LaPd6B in R-3m
functional: r²SCAN
conventional cell volume (hexagonal axes): 414.2 Å³
number of atoms in the cell: 24
volume per atom: 17.26 Å³

AlNbO4 in Cmcm
functional: r2SCAN+rVV10
conventional cell volume (48 atoms): 573.1 Å³
volume per atom: 11.94 Å³

ordered Mg0.75Cd0.25O in P-6m2
functional: GGA-PBEsol
conventional cell volume: 99.35 Å³
number of atoms in the cell: 8

Na2PdH2 in I4/mmm
functional: GGA-PBEsol
conventional cell volume: 139.6 Å³
number of formula units Z: 2

Ti6CoPd in I4/mmm
functional: HSE
conventional cell volume: 248.6 Å³
number of formula units Z: 2

CaAgZnSi2 in C2
functional: GGA-PBEsol
conventional cell volume (Z = 6): 538.8 Å³

SrBi2O4 in C2/m
functional: r2SCAN+rVV10
conventional cell volume: 497.6 Å³
number of atoms in the cell: 28
volume per atom: 17.77 Å³

Ga3AlPAs3 in P3m1
functional: PET-OMat-S (machine-learned potential)
conventional cell volume: 183.9 Å³
number of formula units Z: 1

NiAg2Al5 in Pmm2
functional: GGA-PBEsol
conventional cell volume: 121.7 Å³
number of formula units Z: 1

Mg2Sc2Si2O in I4/mmm
functional: r2SCAN-L
conventional cell volume (14 atoms): 250.0 Å³
volume per atom: 17.86 Å³

θ-Ni2Si
functional: GGA-PBEsol
conventional cell volume (6 atoms): 63.72 Å³

Fe2RhPd in P4mm
functional: r²SCAN
conventional cell volume (Z = 1): 53.92 Å³
volume per atom: 13.48 Å³

Sc6GeTe5 in C2/m
functional: PET-MAD-S 1.6 (machine-learned potential)
conventional cell volume: 595.5 Å³
number of atoms in the cell: 24
volume per atom: 24.81 Å³

Mo3N4 in P-31m
functional: r²SCAN
conventional cell volume (Z = 3): 225.1 Å³
volume per atom: 10.72 Å³

BaSrRuSnO6 in I-4
functional: SevenNet-0 (machine-learned potential)
conventional cell volume (Z = 2): 275.7 Å³

Ge3CO8 in C2
functional: MACE-MPA-0 (machine-learned potential)
conventional cell volume: 319.6 Å³
number of atoms in the cell: 24

Sn4GeTe5 in I4
functional: HSE
conventional cell volume: 628.0 Å³
number of formula units Z: 2

alpha-PbO2-type GeO2 in Pbcn
functional: r2SCAN+rVV10
conventional cell volume: 108.8 Å³
number of formula units Z: 4
volume per atom: 9.070 Å³

YCr2B6 in Immm
functional: r²SCAN
conventional cell volume: 165.4 Å³
number of formula units Z: 2

Ag4CuAl5 in P4/mmm
functional: GGA-PBEsol
conventional cell volume: 156.2 Å³
number of atoms in the cell: 10
volume per atom: 15.62 Å³

In2PBi in I-42d
functional: PET-OMAD-S (machine-learned potential)
conventional cell volume (Z = 4): 493.5 Å³
volume per atom: 30.84 Å³

Ge2SiC in P-6m2
functional: rev-vdW-DF2
conventional cell volume (4 atoms): 86.37 Å³
volume per atom: 21.59 Å³

Ti4TaAl5 in P2/m
functional: GGA-PBEsol
conventional cell volume: 158.8 Å³
number of formula units Z: 1

Mg3Pt2In2 in R-3m
functional: GGA-PBEsol
conventional cell volume (hexagonal axes): 397.6 Å³
number of atoms in the cell: 21
volume per atom: 18.93 Å³